{"compound": "stephanite (Ag5SbS4)", "system": "electrons as charge carriers", "method": "HSE06+SOC", "thermoelectric power (TEP) at 600 K with doping of 1e+18 per cubic centimetre [μV/K]": -450, "thermoelectric power (TEP) at 600 K with doping of 1e+19 per cubic centimetre [μV/K]": -262, "thermoelectric power (TEP) at 600 K with doping of 1e+20 per cubic centimetre [μV/K]": -126}
{"compound": "Cu2 Hf1 Te3", "space_group": "C2/m", "system": "-1.2% strain applied along the [100] axis", "method": "DFT-PBEsol", "theoretical band gap [eV]": 0.00}
{"compound": "Ba2 Fe1 O6 Te1", "space_group": "I4/mmm", "method": "r2SCAN+U", "absolute local spin moment on Fe including SOC [Bohr magnetons]": 3.40}
{"compound": "cubic Cu3NbS4(100) covered by cubic KF(100)", "method": "r2SCAN+rVV10", "shortest distance across the interface [Å]": 1.87}
{"compound": "La4Ag3Sn", "space_group": "I4/mmm", "method": "DFT-r2SCAN", "logarithmic derivative of the magnetic moment with respect to volume": -1.89, "bulk modulus of elasticity [GPa]": 54.3}
{"compound": "Cr1 Nb14 Ti1", "space_group": "Cmmm", "method": "DFT-r2SCAN", "DOS at EF [per eV per atom]": 1.18}
{"compound": "AuIn", "system": "(001) film, about 13 Å thick, with Pd for the outermost In", "method": "HISS+SOC", "theoretical band gap [eV]": 0.00}
{"compound": "Al3 As1 In1 P3", "space_group": "P3m1", "method": "DFT-PBEsol", "lowest q = 0 optical phonon frequency ν_opt (minus sign if imaginary) [1/cm]": 53.66}
{"compound": "Ge1 Ni1 V1", "space_group": "Pnma", "method": "DFT-r2SCAN", "mean-field ordering temperature [K]": 754, "Curie–Weiss temperature [K]": -969, "magnon band width [meV]": 221, "lowest spin-wave speed c_min [km/s]": 58}
{"compound": "NaCdAlF6", "space_group": "Pnma", "method": "DFT-r2SCAN", "zz component of the Al electric-field-gradient tensor in its principal axis system [×10²¹ V/m²]": 1.48, "asymmetry parameter η of the Al EFG tensor": 0.85, "magnitude of CQ(Al) [MHz]": 5.26, "position of the highest-frequency peak in the aluminum NQR spectrum [MHz]": 1.43}
{"compound": "GdCuOSe", "space_group": "P4/nmm", "method": "MACE-MPA-0 (machine-learned potential)", "lowest q = 0 optical phonon frequency ν_opt (minus sign if imaginary) [1/cm]": 43.17}
{"compound": "pyrochlore Hg2Mn2SF6", "method": "DFT-HSE06", "theoretical band gap [eV]": 1.23}
{"compound": "ZrS1.5Te1.5", "space_group": "P2_1/m", "system": "randomly substituted solid solution", "method": "DFT-HSE06", "theoretical band gap [eV]": 0.61}
{"compound": "B1 In3 O6", "space_group": "P6_3/m", "system": "temperature: 300, carriers: electrons, doping: 19", "method": "DFT-r2SCAN", "longitudinal elastic constant cl (input to AMSET) [GPa]": 208}
{"compound": "Rh0.067Al0.933P", "space_group": "F-43m", "system": "randomly substituted solid solution", "method": "DFT-r2SCAN", "alloy formation energy relative to the end members [meV per atom]": 51.9, "regular-solution coefficient of the mixing energy [eV per shared site]": 1.668, "D_calc [g/cc]": 2.57, "relative volume of mixing ΔV_mix/V_Vegard [%]": 0.1}
{"compound": "Cs1 I6 Rb2 Sb1", "space_group": "R3", "method": "r2SCAN+rVV10", "convex hull distance ΔE_hull [meV per atom]": 76, "cohesive energy (E_coh) [eV per atom]": 2.54, "D_calc [g/cc]": 3.85, "energy of formation including the spin-orbit interaction [eV per atom]": -1.133}
{"compound": "Y3InN4", "space_group": "I4/mmm", "method": "r2SCAN, without spin-orbit coupling, averaged at 300 K, over all directions", "mean hole effective mass mh* [m₀]": 0.65}
{"compound": "Ga3 In1 N4", "space_group": "Cm", "system": "inner-shell 2p3/2 electrons of Ga atoms", "method": "DFT-HSE06", "binding energy relative to the valence band maximum [eV]": 1112.57}
{"compound": "H1 O4 P1 Rb2", "space_group": "P2_1", "method": "DFT-r2SCAN", "zz component of the H electric-field-gradient tensor in its principal axis system [×10²¹ V/m²]": 2.61, "asymmetry parameter η of the H EFG tensor": 0.12, "magnitude of CQ(H) [MHz]": 0.181, "position of the highest-frequency peak in the hydrogen NQR spectrum [MHz]": 0.141, "zz component of the P electric-field-gradient tensor in its principal axis system [×10²¹ V/m²]": 5.58, "asymmetry parameter η of the P EFG tensor": 0.38}
{"compound": "Hg1 Pb2 S5 Sn2", "space_group": "Cm", "system": "under biaxial strain of +1.5% in the (001) plane", "method": "DFT-r2SCAN", "theoretical band gap [eV]": 0.71}
{"compound": "Eu2SiS4", "space_group": "P21/m", "system": "Eu migration by the vacancy mechanism, charge: 2, path: the easiest that leads in all three directions", "method": "r2SCAN on a learned potential's paths", "3D migration barrier [eV]": 1.69}
{"compound": "YPdAs", "space_group": "F-43m", "system": "on the lattice of YPdSb", "method": "r2SCANh", "theoretical minimum direct band gap [eV]": 0.359}
{"compound": "Cl6 Co1 Ho1 Tl1", "space_group": "P312", "method": "DFT-HSE06", "remark": "4f levels left out", "theoretical band gap [eV]": 3.84}
{"compound": "Br2 Cr2 S1 Se1", "space_group": "Pmm2", "method": "r2SCAN+rVV10", "in-plane effective electron mass m*e,∥ [m₀]": 0.40, "electron DOS effective mass [m₀]": 2.7, "conduction-band effective DOS at 300 K [per cm³]": 1.1e+20, "ΔE to next CB (same spin) [eV]": 0.00, "energy separation to the opposite-spin conduction band minimum [eV]": 1.19, "effective mass of a hole (m*h) [m₀]": 0.65}
{"compound": "Ge(100) covered by MoB", "method": "r2SCAN with HSE06 band edges", "remark": "this method failed its lab check", "n-type barrier height [eV]": 0.66, "p-type barrier height [eV]": -0.01}
{"compound": "O10 S1 Sc2 Se2 Zr5", "space_group": "R3m", "method": "DFT-HSE06", "theoretical band gap [eV]": 1.84}
{"compound": "GaAlBi", "space_group": "P-1", "method": "DFT-r2SCAN", "theoretical band gap with SOC [eV]": 0.00}
{"compound": "FeRuIr3", "space_group": "C2/m", "method": "DFT-r2SCAN", "DOS at EF [per eV per atom]": 0.79}
{"compound": "Ca1 Fe1 Sn3", "space_group": "I4mm", "method": "DFT-r2SCAN", "Ca 3d contribution to N(EF) in states per eV per Ca atom": 0.29, "Fe 3d contribution to N(EF) in states per eV per Fe atom": 0.89, "Sn 5s contribution to N(EF) in states per eV per Sn atom": 0.055, "Sn 5p contribution to N(EF) in states per eV per Sn atom": 0.35}
{"compound": "Ba1 O5 Sm2 Zn1", "space_group": "Pnma", "system": "for T = 300 K", "method": "DFT-r2SCAN", "κL along a in a single 100 nm grain [W m⁻¹ K⁻¹]": 1.7, "phonon thermal conductivity in the b direction inside one 100 nm grain [W m⁻¹ K⁻¹]": 2.5, "lattice thermal conductivity κL of an individual 100 nm crystallite along the c axis [W m⁻¹ K⁻¹]": 1.7}
{"compound": "K1 Sc1 Te3 Zn1", "space_group": "Cmcm", "method": "r2SCAN+rVV10", "zz component of the K electric-field-gradient tensor in its principal axis system [×10²¹ V/m²]": 0.01, "asymmetry parameter η of the K EFG tensor": 0.01, "magnitude of CQ(K) [MHz]": 0.014, "position of the highest-frequency peak in the potassium NQR spectrum [MHz]": 0.007, "zz component of the Zn electric-field-gradient tensor in its principal axis system [×10²¹ V/m²]": -1.91, "asymmetry parameter η of the Zn EFG tensor": 0.94}
{"compound": "Cd5 S5 Se1 Zn1", "space_group": "Cm", "method": "DFT-r2SCAN", "unit cell dimension a [Å]": 15.30, "b [Å]": 4.113, "unit cell dimension c [Å]": 9.833, "β (conventional cell) [degrees]": 105.1}